Task: estimate the r2SCAN result for VMoNi6 [Pmm2].
Answer: formation energy relative to the convex hull 5 meV/atom, crystal binding energy relative to isolated atoms 4.91 eV/atom, density of states at the Fermi energy 0.75 per eV per atom, band-structure Sommerfeld coefficient γ_band 14.08 mJ/(mol K²) and mass density 9.24 g/cc

Q: What does r2SCAN give for Ni8IrS8 [Fm-3m, No. 225]?
A: The formation energy relative to the convex hull is 0.0 meV/atom, the crystal binding energy relative to isolated atoms is 4.47 eV/atom, the density of states at the Fermi energy is 0.67 per eV per atom, the band-structure Sommerfeld coefficient γ_band is 26.7 mJ/(mol K²), the mass density is 6.15 g/cc and the formation energy with SOC is -0.468 eV/atom.

Task: estimate the r2SCAN+U result for Cs3Pu4Cl12 [Im-3, No. 204].
Answer: formation energy relative to the convex hull 0.0 meV/atom, density of states at the Fermi energy 0.63 per eV per atom, band-structure Sommerfeld coefficient γ_band 28.3 mJ/(mol K²), mass density 4.25 g/cc and electronic density of states N(E_F) with SO coupling 0.82 per eV per atom

Task: estimate the r2SCAN+rVV10 result for ZnInGeAs3 [Cm, No. 8].
Answer: formation energy relative to the convex hull 26 meV/atom, crystal binding energy relative to isolated atoms 3.17 eV/atom, density of states at the Fermi energy 0.003 per eV per atom, band-structure Sommerfeld coefficient γ_band 0.048 mJ/(mol K²) and mass density 5.47 g/cc

Q: What does r2SCAN give for Zr4Ir7Ga6 [Im-3m, No. 229]?
A: The formation energy relative to the convex hull is 5 meV/atom, the crystal binding energy relative to isolated atoms is 6.08 eV/atom, the density of states at the Fermi energy is 0.81 per eV per atom, the band-structure Sommerfeld coefficient γ_band is 32.5 mJ/(mol K²), the mass density is 12.92 g/cc and the formation energy with SOC is -0.807 eV/atom.

Task: estimate the r2SCAN result for Y4GaS2 [Cmcm, No. 63].
Answer: formation energy relative to the convex hull 2 meV/atom, crystal binding energy relative to isolated atoms 5.15 eV/atom, density of states at the Fermi energy 0.59 per eV per atom, band-structure Sommerfeld coefficient γ_band 9.73 mJ/(mol K²) and mass density 4.82 g/cc

Task: estimate the r2SCAN result for BaIrIn [C2/m].
Answer: formation energy relative to the convex hull 83 meV/atom, crystal binding energy relative to isolated atoms 4.28 eV/atom, density of states at the Fermi energy 0.57 per eV per atom, band-structure Sommerfeld coefficient γ_band 4.05 mJ/(mol K²), mass density 8.47 g/cc and formation energy with SOC -0.422 eV/atom

Q: What does r2SCAN give for Zr9Mo4Ir [P63/mmc]?
A: The formation energy relative to the convex hull is 19 meV/atom, the crystal binding energy relative to isolated atoms is 5.98 eV/atom, the density of states at the Fermi energy is 0.91 per eV per atom, the band-structure Sommerfeld coefficient γ_band is 30.0 mJ/(mol K²), the mass density is 8.04 g/cc and the formation energy with SOC is -0.201 eV/atom.

Task: estimate the r2SCAN result for Mg2Pt3In [Cmmm, No. 65].
Answer: formation energy relative to the convex hull 7 meV/atom, crystal binding energy relative to isolated atoms 4.62 eV/atom, density of states at the Fermi energy 0.20 per eV per atom, band-structure Sommerfeld coefficient γ_band 2.76 mJ/(mol K²), mass density 12.81 g/cc and formation energy with SOC -0.773 eV/atom

Task: estimate the r2SCAN result for MnNi9Sn2 [P4/mmm, No. 123].
Answer: formation energy relative to the convex hull 22 meV/atom, crystal binding energy relative to isolated atoms 4.44 eV/atom, density of states at the Fermi energy 0.64 per eV per atom, band-structure Sommerfeld coefficient γ_band 18.1 mJ/(mol K²), mass density 9.36 g/cc and formation energy with SOC -0.135 eV/atom

Q: What does r2SCAN give for Cu3Nb(PO4)4 [Pm, No. 6]?
A: The formation energy relative to the convex hull is 87 meV/atom, the crystal binding energy relative to isolated atoms is 5.16 eV/atom, the density of states at the Fermi energy is 0.09 per eV per atom, the band-structure Sommerfeld coefficient γ_band is 4.8 mJ/(mol K²) and the mass density is 3.63 g/cc.

Task: estimate the r2SCAN result for In2Ga3Sn [C2/c, No. 15].
Answer: formation energy relative to the convex hull 125 meV/atom, crystal binding energy relative to isolated atoms 2.64 eV/atom, density of states at the Fermi energy 0.40 per eV per atom, band-structure Sommerfeld coefficient γ_band 5.70 mJ/(mol K²), mass density 6.79 g/cc and formation energy with SOC 0.126 eV/atom

Task: estimate the r2SCAN result for VNi4Pt [P21/m, No. 11].
Answer: formation energy relative to the convex hull 54 meV/atom, crystal binding energy relative to isolated atoms 5.03 eV/atom, density of states at the Fermi energy 0.92 per eV per atom, band-structure Sommerfeld coefficient γ_band 13.08 mJ/(mol K²), mass density 11.43 g/cc and formation energy with SOC -0.200 eV/atom

Q: What does r2SCAN give for W6Mo2Cr [Fmmm, No. 69]?
A: The formation energy relative to the convex hull is 71 meV/atom, the crystal binding energy relative to isolated atoms is 6.88 eV/atom, the density of states at the Fermi energy is 0.46 per eV per atom, the band-structure Sommerfeld coefficient γ_band is 9.72 mJ/(mol K²), the mass density is 16.13 g/cc and the formation energy with SOC is 0.074 eV/atom.

Q: What does r2SCAN give for TaRhPtZn [I-4m2, No. 119]?
A: The formation energy relative to the convex hull is 3 meV/atom, the crystal binding energy relative to isolated atoms is 5.81 eV/atom, the density of states at the Fermi energy is 0.23 per eV per atom, the band-structure Sommerfeld coefficient γ_band is 2.12 mJ/(mol K²), the mass density is 15.23 g/cc and the formation energy with SOC is -0.670 eV/atom.

Q: What does r2SCAN give for Sr2LaZn [P4mm, No. 99]?
A: The formation energy relative to the convex hull is 57 meV/atom, the crystal binding energy relative to isolated atoms is 2.36 eV/atom, the density of states at the Fermi energy is 0.42 per eV per atom, the band-structure Sommerfeld coefficient γ_band is 3.96 mJ/(mol K²) and the mass density is 4.01 g/cc.